Computed values

| formula | space group | case | method | remark | result |
|---|---|---|---|---|---|
| amorphous B2O3-Al2O3-GeO2-SiO2 (molar ratio 45.5:19.8:19.8:14.9) | - | - | r2SCAN+rVV10 | a learned potential made the glass; the cells have voids | average Born effective charge of Al 2.75 e; average Born effective charge of B 2.19 e; average Born effective charge of Ge 3.20 e; average Born effective charge of O -1.57 e; average Born effective charge of Si 3.25 e |
| SrWON2 | P1 | C on O's site, site 1a at 0.25 0.75 0.27, in equilibrium with the phases into which the crystal would decompose | r2SCAN with HSE06 band edges | - | formation energy (charge 0, Fermi level at VBM) 4.20 eV; formation energy (charge -1, Fermi level at VBM) 5.05 eV; formation energy (charge -2, Fermi level at VBM) 5.96 eV |
| AgTaSb2Te6 | P-1 | no spin | r2SCAN+rVV10 | - | volumetric mass density 7.32 g/cm3; cohesive energy of the solid 3.38 eV/atom; DOS at E_F 0.26 per eV per atom |
| BaPd2F8 | C2/m | - | r2SCAN | has imaginary modes | maximum imaginary frequency in the phonon spectrum (given as negative) -18 1/cm; frequency of the highest phonon mode 652 1/cm; maximum ω_LO(Γ) 652 1/cm |
| YBi3Mo2O12 | C2/c | - | r2SCAN | - | n(Y 4d) per atom summed over filled states 1.1; VBM-referenced center of mass of the occupied Y 4d partial DOS -2.59 eV; n(Bi 6s) per atom summed over filled states 1.8; VBM-referenced center of mass of the occupied Bi 6s partial DOS -7.63 eV; n(Bi 6p) per atom summed over filled states 1.2; VBM-referenced center of mass of the occupied Bi 6p partial DOS -3.48 eV |
| C22H18CuN10O14S4 | P-1 | (001) facet, terminated by O (out of OH), with H, N, O (out of ON), O, half a layer of C, C, N (out of NH), half a layer of C, O, CO, ONH, CO (out of COH) and C beneath, from the bulk band edges | r2SCAN+rVV10 | - | surface ionization energy 6.91 eV |
| SnPTe3 | Pc | - | r2SCAN+rVV10 | - | computed dE_g^dir/d ln V 1.80 eV; bulk modulus of elasticity 20.5 GPa |
| monoclinic HfTe3(001) on an orthorhombic GdScO3(001) substrate | - | - | r2SCAN+rVV10 with HSE06 band edges | this method failed a lab check: a barrier's change between two metals on one substrate; 4f levels left out | n-type SBH 4.90 eV; p-type SBH 1.38 eV |
| 1T-titanium ditelluride | P-3m1 | +3% shear strain between [1-100] and [11-20] | rVV10 | - | lowest optical phonon frequency at Γ (imaginary shown as negative) 94.43 1/cm |
| AgMnTeO6 | P-31c | - | r2SCAN | - | resistivity–mean free path product along the worst axis 53.8 ×10⁻¹⁶ Ω m²; spin polarisation of the current 100 % |
| HfZrMnFe | F-43m | - | r2SCAN | - | Im ε_inter at ħω = 0.5 eV 37; Im ε_inter at ħω = 0.75 eV 40; Im ε_inter at ħω = 1 eV 21; Im ε_inter at ħω = 1.25 eV 15; Im ε_inter at ħω = 1.5 eV 13; Im ε_inter at ħω = 2 eV 10 |
| SDU (Na2U2O7) | C2/m | - | r2SCAN shifted to the HSE06 gap | - | b-axis refractive index at 589 nm 1.99; index of refraction at 54° to the a-axis for a wavelength of 589 nm 2.02; refractive index at 589 nm at 32° to the c axis 2.03 |
| film of cubic Cu3VS4(100) on tetragonal WO3(001) | - | - | r2SCAN+rVV10 | - | shortest nearest-neighbour distance across the interface 2.02 angstrom |
| Sr2Zn4GaSi3 | P-4m2 | - | r2SCAN | - | DOS(E_F) 0.23 per eV per atom |
| La4InSbSe2 | P2/m | - | r2SCAN | - | lowest optical phonon frequency at Γ (imaginary shown as negative) 62.24 1/cm |
| CrTeBr | P-1 | - | HSE06 | - | largest atomic spin magnetic moment 3.432 μB |
| perovskite LuGaO3 | Pnma | - | HSE06 | - | computed band gap 5.74 eV |
| InGa2MoO6 | C2/c | - | r2SCAN+U | - | Curie–Weiss temperature -20 K |
| MnFe2 | Fmmm | - | PBEsol | - | density of states within about 0.2 eV of the Fermi energy 1.166 states/eV per atom; ⟨v_F⟩ 3.106 10⁵ m/s; spin polarisation in the vicinity of the Fermi level 44.08 %; largest atomic spin magnetic moment 2.056 μB |
| CuVF6 | I4/mmm | - | r2SCAN | - | energy above the convex hull 33 meV per atom; cohesive energy of the solid 4.35 eV/atom; volumetric mass density 3.29 g/cm3 |
| Ba2BSe4 | P21/m | - | r2SCAN+rVV10 | metallic, and in good metals electrons carry most of the heat | bulk-to-shear modulus ratio 1.68; compressional wave velocity 3.25 km/s; transverse speed of sound 1.87 km/s; average acoustic velocity 2.08 km/s; Θ_D 205 K; κ_L,min 0.43 W/mK |
| MnWB | P4/mbm | - | HISS | doubtful; without LO-TO splitting | ω_max(Γ) 640 1/cm |
| lanthanum borate (LaBO3) | R-3c | - | G₀W₀@r2SCAN (with r2SCAN's spin-orbit coupling added) | - | computed min. direct gap (G0W0, incl. SOC) 7.10 eV; smallest vertical gap minus band gap by single-shot GW including spin-orbit effects 0.00 eV |
| Nb5Ni | Cmmm | at 15 GPa | PET-MAD-S 1.6 (machine-learned potential) | without LO-TO splitting | ω_max(Γ) 271 1/cm |
| SrIn2Se4 | Fddd | (010) facet, terminated by half a layer of Sr, with Se, In2Se2, Se and Sr beneath, from the bulk band edges | r2SCAN+rVV10 | - | CBM depth below vacuum 2.53 eV |
| BaMnIrO6 | P312 | - | r2SCAN+U | - | n(Ba 5p) per atom summed over filled states 5.9; VBM-referenced center of mass of the occupied Ba 5p partial DOS -11.01 eV; n(Mn 3d) per atom summed over filled states 4.8; VBM-referenced center of mass of the occupied Mn 3d partial DOS -4.32 eV; n(Ir 5d) per atom summed over filled states 6.1; VBM-referenced center of mass of the occupied Ir 5d partial DOS -5.02 eV |
| Gd5YAg4Al2 | I4/mmm | - | HSE06 | - | average volume per atom 24.7 Å^3/atom |
| LaIrGeP | P4/nmm | 193Ir nuclear gamma resonance (NGR) spectrum | r2SCAN | - | δ(Ir) relative to metallic Ir -0.71 mm/s |
| AuIrF6 | P-1 | - | r2SCAN+rVV10 shifted to the HSE06 gap | - | refractive index at 589 nm at 54° to the c axis 2.65; index of refraction at 30° to the a-axis for a wavelength of 589 nm 1.81; refractive index at 589 nm at 36° to the c axis 4.22 |
| Ti3Fe2Be | P4/mmm | - | r2SCAN | - | resistivity–mean free path product along the worst axis 50.5 ×10⁻¹⁶ Ω m² |
| CaNi4Sn | F-43m | - | r2SCAN | - | nearest-neighbour Ni–Ni distance 2.44 angstrom; d_NN(Ca–Ni) 2.89 angstrom; d_NN(Ni–Sn) 2.89 angstrom |
| Tl2SrMgCl6 | R-3 | - | r2SCAN shifted to the HSE06 gap + SOC | - | long-wavelength limit of the optical refractive index n_∞ 1.85; electronic contribution to the dielectric constant 3.43; index of refraction n for 589 nm light 1.90; optical birefringence (λ → ∞) 0.021; birefringence at 589 nm 0.022; constringence 27 |